DFT results

When famatinite Cu₃SbS₄ is calculated with r2SCAN+rVV10, the cell volume V is 305.8 Å³ and the number of formula units Z is 2.
We ran PET-OMat-S (machine-learned potential) on Pt₂Fe₂V (C2/m) and found that its unit-cell volume is 136.0 Å³ and its number of atoms in the cell is 10.
We ran PW91 on β-CuI (P6₃mc) and found that its unit cell volume (Z = 2) is 116.1 Å³.
We ran r2SCAN+rVV10 on CsH₂AsO₄ (P2₁/m) and found that its volume of the unit cell is 236.9 Å³ and its number of atoms in the cell is 16.
When Ga₂LaGe₂ (I4/mmm) is calculated with r2SCAN+D3(BJ)-ATM, the unit-cell volume (Z = 2) is 209.2 Å³.
We ran r²SCAN on ZrMgSe₂ (P6₃/mmc) and found that its conventional cell volume is 162.1 Å³ and its number of formula units Z is 2.
When W₃TiHf₂C₂ (P3m1) is calculated with GGA-PBEsol, the unit cell volume (Z = 1) is 117.2 Å³ and the volume per atom is 14.65 Å³.
When rutile GeO₂ is calculated with MS1, the unit cell volume (6 atoms) is 56.25 Å³.
When HgCs₃Br₆ (Cmc2₁) is calculated with r2SCAN+rVV10, the conventional cell volume (40 atoms) is 1636 Å³ and the volume per atom is 40.89 Å³.
We ran LDA on PtNaPS₄ (I4/mcm) and found that its volume of the unit cell is 589.3 Å³, its number of formula units Z is 4 and its volume per atom is 21.04 Å³.
When WEr₄N₄ (P4/nmm) is calculated with r²SCAN, the unit cell volume (Z = 4) is 512.3 Å³.
When AlCoLa₂O₆ (R3̄) is calculated with HSE06, the unit cell volume (hexagonal axes, 30 atoms) is 324.4 Å³.
We ran r²SCAN on In₂NAs (R3m) and found that its volume of the conventional unit cell (hexagonal axes, Z = 3) is 258.1 Å³.
We ran PBEsol+D3 on ordered Mg₀.₅Hg₀.₅Se₀.₅Te₀.₅ (Pmm2) and found that its unit cell volume (4 atoms) is 121.2 Å³.
We ran optB86b-vdW on MgPd5P (P4/mmm) and found that its volume of the conventional unit cell (7 atoms) is 105.7 Å³.
When sulvanite NbCu₃S₄ (P4̄3m) is calculated with r2SCAN+D4, the conventional cell volume (8 atoms) is 161.8 Å³.
When HfGeZrTiO₈ (Pm) is calculated with MACE-MPA-0 (machine-learned potential), the unit-cell volume is 139.1 Å³ and the number of atoms in the cell is 12.
When AlNi₃O₆ (R3) is calculated with r2SCANh, the unit cell volume (hexagonal axes, Z = 3) is 264.9 Å³.
When δ2-MoN is calculated with PET-MAD-S 1.6 (machine-learned potential), the unit cell volume is 40.14 Å³ and the number of formula units Z is 2.
When ScLiSe₂ (C2/m) is calculated with r2SCAN+D4, the volume of the conventional unit cell (40 atoms) is 806.8 Å³.
When Ti4Al3 (I4/mmm) is calculated with MS0, the cell volume (Z = 2) is 232.6 Å³.
We ran GGA-PBEsol on Pt3Rh2CuAl6 (Cmmm) and found that its unit cell volume (Z = 2) is 328.5 Å³.
When Ca3YMn3O3(BO3)4 (Pm) is calculated with r2SCAN+U, the cell volume (Z = 2) is 574.1 Å³.
When AgRuSrP (P4/nmm) is calculated with r²SCAN, the unit cell volume (Z = 2) is 174.4 Å³ and the volume per atom is 21.80 Å³.